Calculated properties

Compound, Symmetry, Method, Remark, Result, experimental value
N3H12Al2P3O12, C2/c, r2SCAN meta-GGA, -, calculated density 2.33 g/cm3, -
Ta-Ti-Nb-O glass (cation ratio Ta:Ti:Nb = 56:36:8), -, r2SCAN+rVV10, a learned potential made the glass, mass density (ρ) 6.203 g/cm3; Young modulus 89.148 GPa; average cation coordination number 5.565; mean bond distance 1.943 angstrom; ΔEf -3.082 eV per atom, -
Ti5Pt3, P63/mcm, DFT (PBEsol), -, calculated density 10.72 g/cm3; decomposition energy (negative if stable) 49 meV per atom; DOS at EF 0.98 per eV per atom, -
Mg(OH)F (magnesium hydroxyfluoride), Pnma, r2SCAN meta-GGA, -, calculated density 2.79 g/cm3; decomposition energy (negative if stable) -5 meV per atom; atomisation energy per atom 4.56 eV per atom, "Mg(OH)F (phase not stated): density 2.743 g/cm³ (X-ray density, X-ray cell volume)"
tantalum iron arsenide (TaFe2As3), P63/mmc, r2SCAN+rVV10, -, calculated density 9.05 g/cm3; decomposition energy (negative if stable) 100 meV per atom; atomisation energy per atom 4.79 eV per atom; DOS at EF 0.45 per eV per atom, -
lanthanum palladium silicide (LaPd2Si3), I4/mmm, r2SCAN meta-GGA, -, calculated density 6.56 g/cm3, -
PtNaPS4, I4/mcm, r2SCAN meta-GGA, -, calculated density 3.760 g/cm3; average nearest-neighbor distance 2.249 angstrom; unit cell dimension a 7.318 angstrom; c-axis lattice parameter 12.45 angstrom; mean bond length at the Pt site for 4-fold coordination 2.332 angstrom, -
Sc2S3 (scandium sesquisulfide), Fddd, r2SCAN meta-GGA, -, calculated density 2.90 g/cm3; atomisation energy per atom 5.58 eV per atom, "density 2.897 g/cm³ (pycnometry), cohesive energy 5.71 eV per atom (heats of formation)"
vanadium aluminum arsenide (V2AlAs3), P63mc, r2SCAN+rVV10, -, calculated density 5.25 g/cm3; decomposition energy (negative if stable) 255 meV per atom; atomisation energy per atom 4.19 eV per atom; DOS at EF 0.31 per eV per atom, -
cobalt scandium zirconium oxide (CoSc2ZrO6), Pcca, r2SCAN+U, -, calculated density 4.68 g/cm3; decomposition energy (negative if stable) 20 meV per atom, -
lithium tantalum niobium oxide (Li4TaNb3O12), R3, r2SCAN+rVV10, -, calculated density 5.40 g/cm3; decomposition energy (negative if stable) 1 meV per atom; atomisation energy per atom 6.34 eV per atom, -
Ge4As2Te7, R-3m, r2SCAN+rVV10, -, calculated density 6.30 g/cm3; decomposition energy (negative if stable) 38 meV per atom; atomisation energy per atom 3.08 eV per atom, "density 6.3 g/cm³ (trigonal, X-ray density)"